Calculated properties

epsilon-molybdic oxide (ε_biax = -1.5% in the (001) plane) was studied in r2SCAN+rVV10, where its maximum first-shell Mo–neighbour separation r_max equals 1.922 Å and its (001) out-of-plane strain equals 2.206 %.